- Ti2MoRu (P4/mmm): r²SCAN unit cell volume (Z = 1) 60.15 Å³, volume per atom 15.04 Å³
- Pt3STe3Se2 (R3): HSE06+D3(BJ) cell volume V (hexagonal axes) 551.5 Å³, number of atoms in the cell 27
- monoclinic Rb2Cd2TeO6 (C2/m): r²SCAN volume of the conventional unit cell 367.8 Å³, number of atoms in the cell 22
- tetragonal AgAlGeO4 (I-4): GGA-PBEsol volume of the conventional unit cell (Z = 6) 595.2 Å³
- monoclinic AgZn2In2 (C2/c): r²SCAN cell volume 404.0 Å³, number of formula units Z 4
- cubic Y2O3 (Ia-3): SevenNet-l3i5 (machine-learned potential) volume of the unit cell (Z = 16) 1226 Å³
- rhombohedral Ca2Au3P (R-3m): MS0 unit cell volume (hexagonal axes, Z = 3) 361.0 Å³
- trigonal Ga3P2As (P3m1): DFT-LDA cell volume V (Z = 1) 122.1 Å³
- monoclinic Sr6Te4SSe (C2/m): GGA-PBEsol unit cell volume 801.7 Å³, number of atoms in the cell 24, volume per atom 33.40 Å³
- monoclinic NbAs2 (C2/m): MACE-MPA-0 (machine-learned potential) unit cell volume 216.9 Å³, number of atoms in the cell 12, volume per atom 18.07 Å³
- defect chalcopyrite HgGa2Se4 (I-4): DFT-LDA volume of the unit cell 344.3 Å³, number of atoms in the cell 14
- MgZn2O3 (P63mc): GGA-PBE unit cell volume 147.4 Å³, number of formula units Z 2
- cubic SnSrTi2O6 (Fm-3m): GGA-PBEsol cell volume (40 atoms) 473.4 Å³, volume per atom 11.84 Å³
- tetragonal Li2CaTiO4 (I-42m): GGA-PBEsol unit cell volume (16 atoms) 176.2 Å³
- trigonal La2CCl2 (P-3m1): HSE06+D3(BJ) unit cell volume (Z = 1) 124.6 Å³
- tetragonal SrCaCu2Se4 (P4/mmm): MACE-MPA-0 (machine-learned potential) volume of the unit cell 194.6 Å³, number of formula units Z 1, volume per atom 24.33 Å³